{"compound": "Ti₄CN₃", "space_group": "R-3m, rhombohedral", "method": "DFT-PBEsol", "volume of the unit cell (hexagonal axes, 24 atoms) [Å³]": 226.9}